First-principles data

| Crystal | Space group | Theory | Result | observed |
|---|---|---|---|---|
| LiRe₂O₆ | P4₂/mnm | r²SCAN | mass density 8.68 g/cm3; cohesive energy (E_coh) 5.53 eV per atom; DOS at EF 0.358 per eV per atom | - |
| CsNpO4 | P4/mmm | r²SCAN | mass density 6.31 g/cm3; E_hull (compound itself excluded from the hull) -2 meV per atom; cohesive energy (E_coh) 5.35 eV per atom | - |
| CuAl2-type FeGe₂ | - | r²SCAN | mass density 7.77 g/cm3; E_hull (compound itself excluded from the hull) 130 meV per atom; cohesive energy (E_coh) 4.05 eV per atom; DOS at EF 0.15 per eV per atom | density = 7.7 g/cm³ (tetragonal) |
| Cs6La2I7Br5 | P1 | r2SCAN+rVV10 | mass density 4.43 g/cm3; E_hull (compound itself excluded from the hull) 14 meV per atom; cohesive energy (E_coh) 3.49 eV per atom | - |
| FeCrO₄ | Pc | r2SCAN+U | mass density 4.87 g/cm3 | - |
| Ba5Ni2Pb | I4/mcm | r²SCAN | mass density 5.60 g/cm3; cohesive energy (E_coh) 2.97 eV per atom | - |
| Li3Al2(PO4)3 | C2 | r²SCAN | mass density 2.45 g/cm3; E_hull (compound itself excluded from the hull) 56 meV per atom; cohesive energy (E_coh) 5.50 eV per atom | - |
| Tl₂NpF₆ | Cmcm | r²SCAN | mass density 8.05 g/cm3; E_hull (compound itself excluded from the hull) -2 meV per atom; cohesive energy (E_coh) 4.64 eV per atom | - |